Calculated properties

With r²SCAN+rVV10, we obtain for monoclinic Ce1 K2 S6 Sc2 (space group C2/m) a hole effective mass along [100] of 0.77 m_e, a b-axis hole mass m$_h$,b of 1.1 m_e and a m$_h$* (⊥ ab plane) of 34 m_e.
With r²SCAN+rVV10, we obtain for In2NpBr4F2 (space group C2/m) a hole eff. mass (24° from c) of 0.99 m_e, a b-axis hole mass m$_h$,b of 1.3 m_e and an effective mass of holes in a direction inclined at 6° to [101] of 2.5 m_e.
Calculations on monoclinic Cs3 Dy1 La2 Te6 (space group C2/m) with r²SCAN+rVV10 yield a hole effective mass along [100] of 0.53 m_e, a b-axis hole mass m$_h$,b of 0.54 m_e and a m$_h$* (⊥ ab plane) of 3.0 m_e.
Calculations on Tl2FePuO8 (space group P-1) with r2SCAN meta-GGA yield an effective mass of holes at 19° to the ab-plane normal of 1.9 m_e, an effective mass of holes at 12° to the ac-plane normal of 12 m_e and a hole mass 20° off the a-axis of 14 m_e.
Calculations on monoclinic Au2 Cs2 Hg1 (space group C2/c) with r2SCAN meta-GGA yield an effective mass of holes in a direction inclined at 17° to [10$\bar{1}$] of 0.29 m_e, a b-axis hole mass m$_h$,b of 0.55 m_e and an effective mass of holes in a direction inclined at 2° to [101] of 1.1 m_e.
Calculations on CrTeCl (space group P3m1) with r²SCAN+rVV10 yield a hole effective mass in the ab plane of 0.55 m_e.
With r²SCAN+rVV10, we obtain for monoclinic Cl2 S2 Ti1 (space group C2/m) an effective mass of holes in a direction inclined at 3° to [101] of 1.2 m_e, a [10$\bar{1}$] hole mass of 4.8 m_e and a b-axis hole mass m$_h$,b of 20 m_e.
With r2SCAN meta-GGA, we obtain for CsRb2KV2O7 (space group C2/m) a hole mass 3° off the a-axis of 5.7 m_e, a b-axis hole mass m$_h$,b of 7.2 m_e and an effective mass of holes at 3° to the ab-plane normal of 28 m_e.